{"compound": "orthorhombic Sr2IrPtGe6", "space_group": "Amm2, no. 38", "method": "PET-MAD-S 1.6 (machine-learned potential)", "unit-cell volume [Å³]": 408.8, "number of formula units Z": 2, "volume per atom [Å³]": 20.44}
{"compound": "ScCoNi4", "space_group": "F-43m", "method": "r2SCAN", "unit-cell volume (Z = 4) [Å³]": 294.7}
{"compound": "scacchite (MnCl2)", "method": "rev-vdW-DF2", "remark": "not the ground state", "cell volume (hexagonal axes, Z = 3) [Å³]": 201.8}
{"compound": "monoclinic ZrPt2S2Se4", "space_group": "Cm, no. 8", "method": "rVV10", "volume of the unit cell (18 atoms) [Å³]": 405.0}
{"compound": "hexagonal LuFe3B2", "space_group": "P6/mmm, no. 191", "method": "r2SCAN", "unit cell volume (6 atoms) [Å³]": 66.48, "volume per atom [Å³]": 11.08}
{"compound": "tetragonal ordered Hf0.5Ti0.5O2", "space_group": "I-4m2, no. 119", "method": "PBEsol", "unit-cell volume [Å³]": 150.2, "number of atoms in the cell": 12}
{"compound": "trigonal PbSi5", "space_group": "P3m1, no. 156", "method": "r2SCAN", "conventional cell volume [Å³]": 137.2, "number of atoms in the cell": 6}
{"compound": "orthorhombic CoZrTa3Se4", "space_group": "Pbam, no. 55", "method": "r2SCAN", "conventional cell volume (36 atoms) [Å³]": 859.7, "volume per atom [Å³]": 23.88}
{"compound": "TlCd5O(OH)6F5", "space_group": "Pm", "method": "r²SCAN+rVV10", "unit-cell volume [Å³]": 271.7, "number of atoms in the cell": 24}
{"compound": "MgAuAs", "space_group": "P63mc", "method": "r2SCAN", "cell volume V (6 atoms) [Å³]": 117.0}
{"compound": "triclinic Mg3ZnIn2P2N8", "space_group": "P1, no. 1", "method": "PBEsol", "volume of the unit cell [Å³]": 188.7, "number of formula units Z": 1, "volume per atom [Å³]": 11.79}
{"compound": "monoclinic B6C", "space_group": "C2/m, no. 12", "method": "r2SCAN", "conventional cell volume [Å³]": 649.3, "number of atoms in the cell": 84}
{"compound": "trigonal LiMg3Pt2Ga2", "space_group": "P3m1, no. 156", "method": "r2SCAN", "conventional cell volume [Å³]": 137.4, "number of atoms in the cell": 8}
{"compound": "Ba2SrTi3O9", "space_group": "Pmm2", "method": "r2SCAN", "volume of the unit cell (Z = 1) [Å³]": 189.1}
{"compound": "tetragonal Sr2SnTiO6", "space_group": "I4/m, no. 87", "method": "SevenNet-0 (machine-learned potential)", "unit cell volume [Å³]": 259.6, "number of atoms in the cell": 20, "volume per atom [Å³]": 12.98}
{"compound": "CsCdBr3", "space_group": "P63/mmc", "method": "PBEsol", "volume of the unit cell (Z = 2) [Å³]": 337.0, "volume per atom [Å³]": 33.70}
{"compound": "zinc-blende CdSe", "space_group": "F-43m", "method": "LDA", "cell volume [Å³]": 215.9, "number of atoms in the cell": 8}
{"compound": "trigonal BaCa2O3", "space_group": "P-3m1, no. 164", "method": "r²SCAN0", "volume of the conventional unit cell (Z = 1) [Å³]": 95.22}
{"compound": "monoclinic MgCd3SeSTe2", "space_group": "Pm, no. 6", "method": "HSE06", "unit cell volume [Å³]": 244.0, "number of atoms in the cell": 8}
{"compound": "monoclinic InScGe2O7", "space_group": "C2, no. 5", "method": "PBEsol", "unit cell volume [Å³]": 280.2, "number of atoms in the cell": 22}
{"compound": "monoclinic MnAl2B6", "space_group": "C2/m, no. 12", "method": "MACE-MPA-0 (machine-learned potential)", "cell volume (Z = 2) [Å³]": 145.2, "volume per atom [Å³]": 8.065}
{"compound": "ScTi2N", "space_group": "Cmmm", "method": "LDA", "cell volume (Z = 2) [Å³]": 113.8}
{"compound": "Sc2PBi", "space_group": "P63/mmc", "method": "PBEsol", "cell volume (Z = 2) [Å³]": 173.2, "volume per atom [Å³]": 21.65}
{"compound": "monoclinic YScAl4N6", "space_group": "Cm, no. 8", "method": "PET-MAD-S 1.6 (machine-learned potential)", "volume of the unit cell (Z = 2) [Å³]": 240.7, "volume per atom [Å³]": 10.03}